{"formula": "tetragonal InNi6Zr", "sg": "P4/mmm, no. 123", "xc": "r2SCAN meta-GGA", "width of the energy range where the principal components of Re ε differ in sign [eV]": 0.00, "⟨ε2^inter⟩ (800–2500 nm)": 47}
{"formula": "tetragonal Ga3CuNi4", "sg": "P4/mmm, no. 123", "xc": "r2SCAN meta-GGA", "width of the energy range where the principal components of Re ε differ in sign [eV]": 0.00, "⟨ε2^inter⟩ (800–2500 nm)": 20}
{"formula": "orthorhombic Bi6In5", "sg": "Immm, no. 71", "xc": "r2SCAN+rVV10", "width of the energy range where the principal components of Re ε differ in sign [eV]": 0.00, "⟨ε2^inter⟩ (800–2500 nm)": 77}
{"formula": "tetragonal AuRh3Y4", "sg": "P4/mmm, no. 123", "xc": "r2SCAN meta-GGA", "width of the energy range where the principal components of Re ε differ in sign [eV]": 0.00, "⟨ε2^inter⟩ (800–2500 nm)": 26}
{"formula": "orthorhombic Al9Pd4Sc11", "sg": "Cmmm, no. 65", "xc": "r2SCAN meta-GGA", "width of the energy range where the principal components of Re ε differ in sign [eV]": 0.00, "⟨ε2^inter⟩ (800–2500 nm)": 35}
{"formula": "La2Cu4Ga3Ge", "sg": "P-4m2", "xc": "r2SCAN meta-GGA", "width of the energy range where the principal components of Re ε differ in sign [eV]": 0.00, "⟨ε2^inter⟩ (800–2500 nm)": 33}
{"formula": "orthorhombic Au3Pd", "sg": "Pmmn, no. 59", "xc": "r2SCAN meta-GGA", "width of the energy range where the principal components of Re ε differ in sign [eV]": 0.00, "⟨ε2^inter⟩ (800–2500 nm)": 14}
{"formula": "tetragonal BiPt4Sr2As3", "sg": "P-4m2, no. 115", "xc": "r2SCAN meta-GGA", "width of the energy range where the principal components of Re ε differ in sign [eV]": 0.00, "⟨ε2^inter⟩ (800–2500 nm)": 31}
{"formula": "monoclinic AuAg2AsTe4", "sg": "P2/m, no. 10", "xc": "r2SCAN+rVV10", "width of the energy range where the principal components of Re ε differ in sign [eV]": 0.00, "⟨ε2^inter⟩ (800–2500 nm)": 45}
{"formula": "hexagonal AuNb4C2Sb", "sg": "P-6m2, no. 187", "xc": "r2SCAN meta-GGA", "width of the energy range where the principal components of Re ε differ in sign [eV]": 0.00, "⟨ε2^inter⟩ (800–2500 nm)": 54}
{"formula": "tetragonal Ni2HfCa", "sg": "P4/mmm, no. 123", "xc": "r2SCAN meta-GGA", "width of the energy range where the principal components of Re ε differ in sign [eV]": 0.00, "⟨ε2^inter⟩ (800–2500 nm)": 34}
{"formula": "tetragonal Sn4Au2Ba", "sg": "P42/mnm, no. 136", "xc": "r2SCAN meta-GGA", "width of the energy range where the principal components of Re ε differ in sign [eV]": 0.00, "⟨ε2^inter⟩ (800–2500 nm)": 51}
{"formula": "tetragonal Rh4Co3", "sg": "I4/mmm, no. 139", "xc": "r2SCAN meta-GGA", "width of the energy range where the principal components of Re ε differ in sign [eV]": 0.00, "⟨ε2^inter⟩ (800–2500 nm)": 57}
{"formula": "Mg8RhCu2", "sg": "C2/m", "xc": "r2SCAN meta-GGA", "width of the energy range where the principal components of Re ε differ in sign [eV]": 0.00, "⟨ε2^inter⟩ (800–2500 nm)": 44}
{"formula": "hexagonal InAg2Sr", "sg": "P63/mmc, no. 194", "xc": "r2SCAN meta-GGA", "width of the energy range where the principal components of Re ε differ in sign [eV]": 0.00, "⟨ε2^inter⟩ (800–2500 nm)": 22}
{"formula": "tetragonal Pt4MgCa2Sb3", "sg": "P-4m2, no. 115", "xc": "r2SCAN meta-GGA", "width of the energy range where the principal components of Re ε differ in sign [eV]": 0.00, "⟨ε2^inter⟩ (800–2500 nm)": 24}
{"formula": "orthorhombic MnLaC2", "sg": "Amm2, no. 38", "xc": "r2SCAN meta-GGA", "width of the energy range where the principal components of Re ε differ in sign [eV]": 0.10, "⟨ε2^inter⟩ (800–2500 nm)": 6.4}
{"formula": "BaPdGaAl", "sg": "R3m", "xc": "r2SCAN meta-GGA", "width of the energy range where the principal components of Re ε differ in sign [eV]": 0.00, "⟨ε2^inter⟩ (800–2500 nm)": 23}
{"formula": "monoclinic Cu2MgY2", "sg": "C2/c, no. 15", "xc": "r2SCAN meta-GGA", "width of the energy range where the principal components of Re ε differ in sign [eV]": 0.00, "⟨ε2^inter⟩ (800–2500 nm)": 44}
{"formula": "orthorhombic InZr4", "sg": "Imma, no. 74", "xc": "r2SCAN meta-GGA", "width of the energy range where the principal components of Re ε differ in sign [eV]": 0.00, "⟨ε2^inter⟩ (800–2500 nm)": 49}
{"formula": "hexagonal GaZnY", "sg": "P-6m2, no. 187", "xc": "r2SCAN meta-GGA", "width of the energy range where the principal components of Re ε differ in sign [eV]": 0.00, "⟨ε2^inter⟩ (800–2500 nm)": 19}
{"formula": "tetragonal In5PtCa", "sg": "P4/mmm, no. 123", "xc": "r2SCAN meta-GGA", "width of the energy range where the principal components of Re ε differ in sign [eV]": 0.00, "⟨ε2^inter⟩ (800–2500 nm)": 45}
{"formula": "La2Pt2Te", "sg": "P4/mbm", "xc": "r2SCAN+rVV10", "width of the energy range where the principal components of Re ε differ in sign [eV]": 0.00, "⟨ε2^inter⟩ (800–2500 nm)": 25}
{"formula": "orthorhombic AgMg5Ca6", "sg": "Cmmm, no. 65", "xc": "r2SCAN meta-GGA", "width of the energy range where the principal components of Re ε differ in sign [eV]": 0.00, "⟨ε2^inter⟩ (800–2500 nm)": 9.5}